hexagonal WN(101̄0) contact to orthorhombic LaAsTe(001) by r2SCAN+rVV10 with HSE06 band edges (remark: this method failed a lab check: a barrier's change between two metals on one substrate) => Schottky barrier Φ_n 0.188 eV, Schottky barrier Φ_p 0.267 eV
HfNb4Mo5 [P4/mmm] by r2SCAN meta-GGA => reflectivity for light of wavelength 450 nm 53 %, reflectivity for light of wavelength 550 nm 54 %, reflectivity for light of wavelength 633 nm 58 %, reflectivity for light of wavelength 650 nm 59 %
NbMnPd4 [C2/m] by r2SCAN meta-GGA => average Bader charge of Nb 1.25 e, average Bader charge of Mn 0.87 e, average Bader charge of Pd -0.53 e
Fm-3m Pd(100) on Fm-3m CaF2(111) by r2SCAN+rVV10 => smallest cross-interface atomic separation 2.35 Å, interfacial dipole shift 0.83 eV
CaRuSi2 [P21/m] by r2SCAN meta-GGA => average Bader volume per Ca atom 13.4 Å^3, average Bader volume per Ru atom 21.8 Å^3, average Bader volume per Si atom 18.5 Å^3
Sc2PtAl4Si2 [I4/mmm] by SevenNet-0 (machine-learned potential) => volume per atom 18 Å^3/atom
Na7Al(CO3)2(HCO3)2F4 [P-1] by r2SCAN meta-GGA => average Bader volume per Na atom 8.1 Å^3, average Bader volume per Al atom 3.1 Å^3, average Bader volume per H atom 1.3 Å^3, average Bader volume per C atom 3.1 Å^3, average Bader volume per O atom 15.7 Å^3, average Bader volume per F atom 14.8 Å^3
Co₂MnNb [Fm3̄m, cubic] by r2SCAN meta-GGA => L* 78, CIELAB a* 0.00, CIE b* -5, colour coordinate C* (CIELAB) 5
C₅H₉NO₃ [P2₁/c, monoclinic] by r2SCAN+rVV10 => E_hull 149 meV/atom, cohesive energy E_c 4.52 eV/atom, density 1.52 g/cm3
Ag₃Pd₂Mg₃ [P6̄2m, hexagonal], neutral vacancy on the silver sublattice (VAg), 24-atom cell by HISS => density of states within about 0.4 eV of the Fermi energy 0.263 states/eV per atom
TaW3 [Fm-3m], neutral Ta vacancy, Ta-rich by r2SCAN meta-GGA (remark: ends as W on Ta's site beside a vacancy of W) => unrelaxed formation energy E_f 4.92 eV, change in total magnetic moment 0.0 μB
C15H13F [Cc] by r2SCAN+rVV10 => enthalpy of formation -0.1 eV/atom
Fe₂SrO₄ [Pnma, orthorhombic], gap: HSE06, wavelength: 193, thickness: 500 by r2SCAN+U with independent particles and HSE06's gap => polarization-dependent absorption edge shift 0.23 eV, linear absorption coefficient at a wavelength of 193 nm 64.30 per μm, photovoltaic efficiency limit for an absorber thickness of 500 nm 3.1 %, independent-particle electronic dielectric constant 4.79, Abbe number 14.1
C₁₃H₁₃ClCuN₂O₂ [P1̄, triclinic] by r2SCAN+rVV10 => total magnetic moment per atom 0.0 μB/atom
Zn₃AuPt₂Y₃ [P6̄2m, hexagonal] by r2SCAN meta-GGA => real part of the relative permittivity at 633 nm -0.56, ε_2 at 633 nm 11
CrLuO₄ [C2/c, monoclinic], on the lattice of LuMoO4 by r2SCAN meta-GGA => density of states within about 0.4 eV of the Fermi energy 0.230 states/eV per atom, spin polarization near the Fermi level 99.97 %, largest atomic spin magnetic moment 1.032 μB
CaAs₂O₆ [P3̄1m, trigonal], erbium incorporated on the calcium sublattice (ErCa) by r2SCAN with HSE06 band edges => N_unpaired (excluding 4f, q = +1) 0.00, N_unpaired (excluding 4f, q = 0) 1, N_unpaired (excluding 4f, q = -1) 0.00
GaPdCu₂ [P4/mmm, tetragonal] by r2SCAN meta-GGA => volume per atom 13 Å^3/atom
ScV5 [Cmmm], on the lattice of ScMo5 by DFT (PBEsol) => density of states within about 0.2 eV of the Fermi energy 1.603 states/eV per atom
SnBa₂Se₂S₂ [P2₁/m, monoclinic], at 300 K by r2SCAN+rVV10 => upper cut-off frequency enclosing 50% of the integrated spectral thermal conductivity κ(ω) for 100 nm grains 32 cm⁻¹, upper cut-off frequency enclosing 90% of the integrated spectral thermal conductivity κ(ω) for 100 nm grains 179 cm⁻¹
HgCdTl₄Si₂Te₈ [P4̄2m, tetragonal] by GW (G0W0@r2SCAN) (remark: doubtful) => extinction coefficient at 589 nm 0.623
Zn₁₁RuHf [C2/m, monoclinic] by r2SCAN meta-GGA => DOS at E_F 0.37 per eV per atom
Bi₂ZnMgLi₂ [P4̄m2, tetragonal] by r2SCAN meta-GGA => lowest zone-center optical phonon frequency (negative if imaginary) 45.21 cm⁻¹
MnVS3 [R-3] by r2SCAN meta-GGA => energy width of the hyperbolic regime 0.00 eV, chroma 9, color coordinate L* 61, CIELAB red–green component -4, b* color value (+ yellow, − blue) -9, lowest plasma energy E_p over electric-field directions 1.24 eV